First-principles data

Task: estimate the DFT-PBEsol result for Hf2CrPd [Fm-3m].
Answer: conventional cell volume (16 atoms) 265.9 Å³

Task: estimate the PET-OMAD-S (machine-learned potential) result for Au₃Li [Pm3̄m, No. 221].
Answer: conventional cell volume 63.10 Å³, number of atoms in the cell 4 and volume per atom 15.78 Å³